crystal  space group  functional  remark  result
Hg2Zn33IrTe36  Pmm2  r2SCAN  -  magnetic moment 0.00 μB per formula unit
Ni4OF6  #186  PBE+U  -  net moment 0.00 μB/formula unit
Tl3Eu  #194  r2SCAN  -  net moment 0.00 μB/formula unit
Ti2Sm2O5S2  #139  PBE  4f moments left out  total magnetic moment per formula unit 0.00 μB
Ir6MoLi  #25  r2SCAN  -  net moment 0.00 μB/formula unit
Cs3BaInSn3  C2/c  r2SCAN  -  magnetic moment 0.00 μB per formula unit
Sn2InCl5  #14  HSEsol  -  net magnetic moment per formula unit 0.00 μB
TiFeS2  #11  PBE  -  magnetic moment 0.00 μB/formula unit
Hf4BN3  #63  r2SCAN  -  total spin moment 0.00 μB per formula unit
FeBiO3  #54  r2SCAN+U  -  total spin moment 0.00 μB/formula unit
Mo2SbS2  P21/m  r2SCAN  -  total spin moment 0.00 μB per formula unit
MnFe3P2  Pm  PBE  -  magnetic moment 7.01 μB/formula unit
VNbMo2Se8  #25  r2SCAN+D3(BJ)  another spin order may be lower  net magnetic moment 1.39 μB/formula unit
Zn3WN4  Pmn21  r2SCAN  -  magnetic moment per formula unit 0.00 μB
VZnO3  #62  AM05  other calculations of this phase find no net moment  magnetic moment 1.00 μB per formula unit
OsRbO3  #194  r2SCAN  -  magnetic moment per formula unit 0.00 μB